## CuErSi (space group No. 194)
r2SCAN meta-GGA results
volume of the unit cell (Z = 2): 107.6 Å³
volume per atom: 17.94 Å³

## Cd2ORb2Se2 (space group No. 2)
DFT (PBEsol) results
volume of the unit cell: 186.3 Å³
number of atoms in the cell: 7
volume per atom: 26.61 Å³

## O9Pb3SnTi2 (space group No. 8)
DFT (PBEsol) results
volume of the unit cell: 385.4 Å³
number of formula units Z: 2
volume per atom: 12.85 Å³

## Cu8Ni2RhRu (space group No. 139)
DFT (PBEsol) results
volume of the unit cell (Z = 2): 277.9 Å³
volume per atom: 11.58 Å³